With r2SCAN + spin-orbit coupling, we obtain for holes in the valence band of MgCuAs in No. 129 (remark: The undoped crystal's own electrons and holes change the coefficient by 10 μV/K or more up to 10¹⁹ per cm³ at 300 K, up to 10²⁰ at 600 K and up to 10²⁰ at 900 K, and the second set's often at heavier doping and lower temperature too. Those values hang on the gap, and on giving electrons and holes the same relaxation time. r2SCAN usually makes a gap too narrow. HSE06 gives these bands a gap of 0.16 eV) a thermoelectric power (TEP) at 600 K with doping of 1e+18 per cubic centimetre of 75 μV K⁻¹, a thermoelectric power (TEP) at 600 K with doping of 1e+19 per cubic centimetre of 118 μV K⁻¹, a thermoelectric power (TEP) at 600 K with doping of 1e+20 per cubic centimetre of 161 μV K⁻¹ and a thermoelectric power (TEP) at 600 K with doping of 1e+21 per cubic centimetre of 48 μV K⁻¹. With r2SCAN, we obtain for TlIn₅S₈ in No. 8 an electric field gradient (EFG) V_zz at thallium nuclei of 3.82 ×10²¹ V/m² and a quadrupole asymmetry parameter for thallium of 0.44. Calculations on Sb on Te's site in Bi2Te2O5(TeO3)2 in P21/c (site 4e at 0.18 0.64 0.07, in the growth that favours it most) with r2SCAN with HSE06 band edges yield an E_form (E_F at midgap) of 0.82 eV. Calculations on YCd3P3 in P63/mmc with r2SCAN yield a formation energy of -0.62 eV atom⁻¹.